Computed values

When orthorhombic ThTeF2 (space group Pmmn, orthorhombic) is calculated with Hartree-Fock, the unit cell volume (Z = 2) is 164.9 Å³ and the volume per atom is 20.61 Å³. We ran r²SCAN on cubic LiHf6Be22 intermetallic (space group Fm-3m, cubic) and found that its unit cell volume is 1273 Å³, its number of formula units Z is 4 and its volume per atom is 10.97 Å³. We ran r²SCAN on rhombohedral rubidium platinum selenide RbPt2Se3 (space group R-3m, rhombohedral) and found that its unit cell volume (hexagonal axes, Z = 6) is 977.3 Å³ and its volume per atom is 27.15 Å³. When tetragonal Ti3MoAl2 intermetallic (space group P4/mmm, tetragonal) is calculated with LAK, the unit cell volume is 99.39 Å³ and the number of formula units Z is 1. We ran PET-OMAD-S (machine-learned potential) on tetragonal Nb2CN (space group P4/mmm, tetragonal) and found that its unit cell volume is 43.00 Å³ and its number of formula units Z is 1. We ran GGA-PBEsol on Nb3VO8 (space group Pmmm) (remark: doubtful) and found that its unit cell volume (Z = 1) is 135.3 Å³ and its volume per atom is 11.28 Å³. We ran PET-MAD-S 1.6 (machine-learned potential) on Mg2ZnHgSTe3 (space group Pmm2) and found that its unit cell volume is 238.6 Å³ and its number of atoms in the cell is 8. We ran r²SCAN on tetragonal VPt2Ag intermetallic (space group P4/mmm, tetragonal) and found that its unit cell volume is 60.40 Å³, its number of atoms in the cell is 4 and its volume per atom is 15.10 Å³. We ran GGA-PBEsol on orthorhombic Ge5S3Se2 (space group Immm, orthorhombic) and found that its unit cell volume is 400.3 Å³ and its number of formula units Z is 2. We ran PET-OMat-S (machine-learned potential) on orthorhombic Nb3Ru6Mn2Fe intermetallic (space group Immm, orthorhombic) and found that its unit cell volume is 358.7 Å³ and its number of atoms in the cell is 24. We ran AM05 on tetragonal PtAg2In intermetallic (space group I-4m2, tetragonal) and found that its unit cell volume (8 atoms) is 137.3 Å³. We ran DFT-LDA on diamond-cubic Ge (space group Fd-3m) and found that its unit cell volume (8 atoms) is 174.9 Å³ and its volume per atom is 21.86 Å³. We ran PET-OMat-S (machine-learned potential) on trigonal MgCd5Se2Te4 (space group P3m1, trigonal) and found that its unit cell volume (12 atoms) is 406.0 Å³. We ran PET-OMAD-S (machine-learned potential) on cubic WAl12 intermetallic (space group Im-3, cubic) and found that its unit cell volume (Z = 2) is 427.9 Å³. We ran DFT-LDA on beta-Bi2Pd and found that its unit cell volume is 140.8 Å³, its number of atoms in the cell is 6 and its volume per atom is 23.47 Å³. When orthorhombic antiperovskite Sr3SiO is calculated with r²SCAN, the unit cell volume is 513.2 Å³ and the number of formula units Z is 4. When orthorhombic RuSbAs (space group Pmn21, orthorhombic) is calculated with PET-OMat-S (machine-learned potential), the unit cell volume (Z = 2) is 116.8 Å³. We ran PET-OMAD-S (machine-learned potential) on rhombohedral In2Ga3N3Sb2 (space group R3m, rhombohedral) and found that its unit cell volume (hexagonal axes) is 539.4 Å³, its number of formula units Z is 3 and its volume per atom is 17.98 Å³. We ran rigid-ion Morse (force field) on monoclinic magnesium tin oxide MgSnO3 (space group P21/m, monoclinic) and found that its unit cell volume (10 atoms) is 130.6 Å³. When orthorhombic lead titanium tin oxide PbTi2SnO6 (space group Amm2, orthorhombic) is calculated with SevenNet-0 (machine-learned potential), the unit cell volume is 284.8 Å³ and the number of formula units Z is 2. We ran rVV10 on 1T-HfS2 (space group P-3m1, trigonal) and found that its unit cell volume (3 atoms) is 68.16 Å³. When tetragonal Ti4CuPt3Al8 intermetallic (space group I4/mmm, tetragonal) is calculated with r²SCAN, the unit cell volume (Z = 2) is 481.8 Å³. We ran r2SCAN+rVV10 on Rb5InI6 (space group C2/m) and found that its unit cell volume is 1138 Å³ and its number of formula units Z is 2. We ran r²SCAN on Zr2GeO6 (space group C2/c) and found that its unit cell volume (Z = 8) is 775.4 Å³. When wurtzite BP is calculated with GAM, the unit cell volume (Z = 2) is 45.94 Å³ and the volume per atom is 11.48 Å³. When orthorhombic Sr3Hg3Sn2 intermetallic (space group Cmcm, orthorhombic) is calculated with r²SCAN, the unit cell volume is 966.4 Å³ and the number of atoms in the cell is 32. When cubic indium gallium phosphide In3GaP4 (space group P-43m, cubic) is calculated with PBE+D3, the unit cell volume is 199.3 Å³, the number of formula units Z is 1 and the volume per atom is 24.91 Å³. When monoclinic chromium vanadium telluride CrVTe4 (space group P2/m, monoclinic) is calculated with r²SCAN, the unit cell volume is 156.1 Å³ and the number of formula units Z is 1. We ran DFT-LDA on monoclinic In3Ga3Sb2P4 (space group Cm, monoclinic) and found that its unit cell volume (Z = 2) is 598.5 Å³. We ran r2SCAN+rVV10 on rhombohedral lithium lutetium arsenide Li4LuAs2 (space group R-3m, rhombohedral) and found that its unit cell volume (hexagonal axes) is 339.8 Å³, its number of atoms in the cell is 21 and its volume per atom is 16.18 Å³. We ran SevenNet-0 (machine-learned potential) on cubic calcium iron oxide CaFe7O12 (space group Im-3, cubic) (remark: not the ground state) and found that its unit cell volume (40 atoms) is 429.0 Å³. We ran HSE on orthorhombic Ca2GeO4 (space group Fddd, orthorhombic) and found that its unit cell volume is 784.6 Å³ and its number of atoms in the cell is 56.